{"compound": "Na3PuO4(O2)", "space_group": "P2_1/c, #14", "method": "r2SCAN shifted to the HSE06 gap", "calculated energy difference ΔE (absorption onset minus band gap) [eV]": 0.16, "direct absorption edge (α = 10 μm⁻¹) [eV]": 2.94, "direct optical absorption coefficient α at λ = 589 nm [per μm]": 0.00, "theoretical maximum power conversion efficiency of a 0.5 μm thick solar cell from direct absorption [%]": 8.9}
{"compound": "Cs2SrCeSe4", "space_group": "P2/m", "method": "r2SCAN+rVV10 shifted to the HSE06 gap", "calculated energy difference ΔE (absorption onset minus band gap) [eV]": 0.48, "direct absorption edge (α = 10 μm⁻¹) [eV]": 2.54, "direct optical absorption coefficient α at λ = 589 nm [per μm]": 0.86, "theoretical maximum power conversion efficiency of a 0.5 μm thick solar cell from direct absorption [%]": 15.2}
{"compound": "KBa3RhO6", "space_group": "R-3c", "method": "r2SCAN shifted to the HSE06 gap", "calculated energy difference ΔE (absorption onset minus band gap) [eV]": 0.01, "direct absorption edge (α = 10 μm⁻¹) [eV]": 1.38, "direct optical absorption coefficient α at λ = 589 nm [per μm]": 0.00, "theoretical maximum power conversion efficiency of a 0.5 μm thick solar cell from direct absorption [%]": 24.6}
{"compound": "CuPdCl4", "space_group": "P-1, #2", "method": "r2SCAN+rVV10 shifted to the HSE06 gap", "calculated energy difference ΔE (absorption onset minus band gap) [eV]": 0.17, "direct absorption edge (α = 10 μm⁻¹) [eV]": 2.88, "direct optical absorption coefficient α at λ = 589 nm [per μm]": 0.00, "theoretical maximum power conversion efficiency of a 0.5 μm thick solar cell from direct absorption [%]": 9.6}
{"compound": "MgV4O4(PO4)4", "space_group": "P-1, #2", "method": "r2SCAN+U shifted to the HSE06 gap", "calculated energy difference ΔE (absorption onset minus band gap) [eV]": 0.17, "direct absorption edge (α = 10 μm⁻¹) [eV]": 3.33, "direct optical absorption coefficient α at λ = 589 nm [per μm]": 0.00, "theoretical maximum power conversion efficiency of a 0.5 μm thick solar cell from direct absorption [%]": 9.2}
{"compound": "Mg2Nb2VO8", "space_group": "C2/c", "method": "r2SCAN+U shifted to the HSE06 gap", "calculated energy difference ΔE (absorption onset minus band gap) [eV]": 0.04, "direct absorption edge (α = 10 μm⁻¹) [eV]": 2.27, "direct optical absorption coefficient α at λ = 589 nm [per μm]": 3.1, "theoretical maximum power conversion efficiency of a 0.5 μm thick solar cell from direct absorption [%]": 21.2}
{"compound": "Ba2ZrOSe3", "space_group": "Immm, #71", "method": "r2SCAN+rVV10 shifted to the HSE06 gap", "calculated energy difference ΔE (absorption onset minus band gap) [eV]": 0.43, "direct absorption edge (α = 10 μm⁻¹) [eV]": 2.98, "direct optical absorption coefficient α at λ = 589 nm [per μm]": 0.56, "theoretical maximum power conversion efficiency of a 0.5 μm thick solar cell from direct absorption [%]": 15.4}
{"compound": "BiAsS3", "space_group": "Pnma", "method": "r2SCAN+rVV10 shifted to the HSE06 gap", "calculated energy difference ΔE (absorption onset minus band gap) [eV]": 0.50, "direct absorption edge (α = 10 μm⁻¹) [eV]": 2.18, "direct optical absorption coefficient α at λ = 589 nm [per μm]": 6.7, "theoretical maximum power conversion efficiency of a 0.5 μm thick solar cell from direct absorption [%]": 20.0}
{"compound": "C10H8Cu3I3N2S", "space_group": "P-1, #2", "method": "r2SCAN+rVV10 shifted to the HSE06 gap", "calculated energy difference ΔE (absorption onset minus band gap) [eV]": 0.06, "direct absorption edge (α = 10 μm⁻¹) [eV]": 2.45, "direct optical absorption coefficient α at λ = 589 nm [per μm]": 0.00, "theoretical maximum power conversion efficiency of a 0.5 μm thick solar cell from direct absorption [%]": 18.2}
{"compound": "Ge3SeS2", "space_group": "P2_1/m, #11", "method": "r2SCAN+rVV10 shifted to the HSE06 gap", "calculated energy difference ΔE (absorption onset minus band gap) [eV]": 0.43, "direct absorption edge (α = 10 μm⁻¹) [eV]": 2.06, "direct optical absorption coefficient α at λ = 589 nm [per μm]": 11, "theoretical maximum power conversion efficiency of a 0.5 μm thick solar cell from direct absorption [%]": 18.8}
{"compound": "NaCu(CO3)2", "space_group": "R-3, #148", "method": "r2SCAN shifted to the HSE06 gap", "calculated energy difference ΔE (absorption onset minus band gap) [eV]": 0.06, "direct absorption edge (α = 10 μm⁻¹) [eV]": 2.16, "direct optical absorption coefficient α at λ = 589 nm [per μm]": 0.00, "theoretical maximum power conversion efficiency of a 0.5 μm thick solar cell from direct absorption [%]": 18.8}
{"compound": "RbInOSe", "space_group": "Pmc2_1, #26", "method": "r2SCAN+rVV10 shifted to the HSE06 gap", "calculated energy difference ΔE (absorption onset minus band gap) [eV]": 0.28, "direct absorption edge (α = 10 μm⁻¹) [eV]": 3.46, "direct optical absorption coefficient α at λ = 589 nm [per μm]": 0.00, "theoretical maximum power conversion efficiency of a 0.5 μm thick solar cell from direct absorption [%]": 6.1}
{"compound": "Rb2Pr2PaSe6", "space_group": "C2/m, #12", "method": "r2SCAN+rVV10 shifted to the HSE06 gap", "remark": "4f levels left out", "calculated energy difference ΔE (absorption onset minus band gap) [eV]": 0.06, "direct absorption edge (α = 10 μm⁻¹) [eV]": 4.24, "direct optical absorption coefficient α at λ = 589 nm [per μm]": 1.4, "theoretical maximum power conversion efficiency of a 0.5 μm thick solar cell from direct absorption [%]": 15.8}
{"compound": "Y3CBr5", "space_group": "P-1", "method": "r2SCAN+rVV10 shifted to the HSE06 gap", "calculated energy difference ΔE (absorption onset minus band gap) [eV]": 0.21, "direct absorption edge (α = 10 μm⁻¹) [eV]": 1.86, "direct optical absorption coefficient α at λ = 589 nm [per μm]": 22, "theoretical maximum power conversion efficiency of a 0.5 μm thick solar cell from direct absorption [%]": 24.1}
{"compound": "K2Na2HgAs2", "space_group": "R-3m, #166", "method": "r2SCAN+rVV10 shifted to the HSE06 gap", "calculated energy difference ΔE (absorption onset minus band gap) [eV]": 0.48, "direct absorption edge (α = 10 μm⁻¹) [eV]": 2.58, "direct optical absorption coefficient α at λ = 589 nm [per μm]": 2.9, "theoretical maximum power conversion efficiency of a 0.5 μm thick solar cell from direct absorption [%]": 19.9}
{"compound": "RbTmHgTe3", "space_group": "Cmcm, #63", "method": "r2SCAN+rVV10 shifted to the HSE06 gap", "remark": "4f levels left out", "calculated energy difference ΔE (absorption onset minus band gap) [eV]": 0.17, "direct absorption edge (α = 10 μm⁻¹) [eV]": 2.94, "direct optical absorption coefficient α at λ = 589 nm [per μm]": 2.8, "theoretical maximum power conversion efficiency of a 0.5 μm thick solar cell from direct absorption [%]": 25.3}
{"compound": "Sr2Pb3O8", "space_group": "C2/m", "method": "r2SCAN shifted to the HSE06 gap", "calculated energy difference ΔE (absorption onset minus band gap) [eV]": 0.38, "direct absorption edge (α = 10 μm⁻¹) [eV]": 3.50, "direct optical absorption coefficient α at λ = 589 nm [per μm]": 0.00, "theoretical maximum power conversion efficiency of a 0.5 μm thick solar cell from direct absorption [%]": 5.7}
{"compound": "Rb2PdMoS4", "space_group": "Fddd, #70", "method": "r2SCAN+rVV10 shifted to the HSE06 gap", "calculated energy difference ΔE (absorption onset minus band gap) [eV]": 0.27, "direct absorption edge (α = 10 μm⁻¹) [eV]": 1.70, "direct optical absorption coefficient α at λ = 589 nm [per μm]": 18, "theoretical maximum power conversion efficiency of a 0.5 μm thick solar cell from direct absorption [%]": 24.0}
{"compound": "Li2PbGeTe4", "space_group": "Cm, #8", "method": "r2SCAN+rVV10 shifted to the HSE06 gap", "calculated energy difference ΔE (absorption onset minus band gap) [eV]": 0.51, "direct absorption edge (α = 10 μm⁻¹) [eV]": 2.10, "direct optical absorption coefficient α at λ = 589 nm [per μm]": 10, "theoretical maximum power conversion efficiency of a 0.5 μm thick solar cell from direct absorption [%]": 19.8}
{"compound": "NaCu2NbS4", "space_group": "Ama2, #40", "method": "r2SCAN shifted to the HSE06 gap", "calculated energy difference ΔE (absorption onset minus band gap) [eV]": 0.26, "direct absorption edge (α = 10 μm⁻¹) [eV]": 3.20, "direct optical absorption coefficient α at λ = 589 nm [per μm]": 0.00, "theoretical maximum power conversion efficiency of a 0.5 μm thick solar cell from direct absorption [%]": 5.3}
{"compound": "NaBi2PaS6", "space_group": "R3, #146", "method": "r2SCAN shifted to the HSE06 gap + spin-orbit coupling", "calculated energy difference ΔE (absorption onset minus band gap) [eV]": 0.04, "direct absorption edge (α = 10 μm⁻¹) [eV]": 2.40, "direct optical absorption coefficient α at λ = 589 nm [per μm]": 3.0, "theoretical maximum power conversion efficiency of a 0.5 μm thick solar cell from direct absorption [%]": 23.0}
{"compound": "HgNiOsO6", "space_group": "P312, #149", "method": "r2SCAN+U shifted to the HSE06 gap", "calculated energy difference ΔE (absorption onset minus band gap) [eV]": 0.37, "direct absorption edge (α = 10 μm⁻¹) [eV]": 1.25, "direct optical absorption coefficient α at λ = 589 nm [per μm]": 30, "theoretical maximum power conversion efficiency of a 0.5 μm thick solar cell from direct absorption [%]": 19.6}
{"compound": "Rb2NpSnSe4", "space_group": "P2/m, #10", "method": "r2SCAN+rVV10 shifted to the HSE06 gap", "calculated energy difference ΔE (absorption onset minus band gap) [eV]": 0.02, "direct absorption edge (α = 10 μm⁻¹) [eV]": 2.88, "direct optical absorption coefficient α at λ = 589 nm [per μm]": 6.5, "theoretical maximum power conversion efficiency of a 0.5 μm thick solar cell from direct absorption [%]": 30.7}
{"compound": "BiCuMgS3", "space_group": "P21/m", "method": "r2SCAN shifted to the HSE06 gap", "calculated energy difference ΔE (absorption onset minus band gap) [eV]": 0.15, "direct absorption edge (α = 10 μm⁻¹) [eV]": 2.36, "direct optical absorption coefficient α at λ = 589 nm [per μm]": 6.3, "theoretical maximum power conversion efficiency of a 0.5 μm thick solar cell from direct absorption [%]": 28.8}